Calculated properties

We ran HSE06 on Hf on Al's site in α-Al2O3 (R-3c) (remark: some electrons of Hf_Al(-2) may be the host's own) and found that its (-/2-) double acceptor level above the valence band is 7.98 eV and its (-/2-) double acceptor level below the conduction band is 0.13 eV.